According to r²SCAN+D3(BJ), MoReSe₄ [Pmmn] has a unit cell volume of 243.8 Å³ and a number of atoms in the cell of 12.

According to r2SCAN, rock-salt sodium bromide has a unit cell volume (8 atoms) of 207.3 Å³.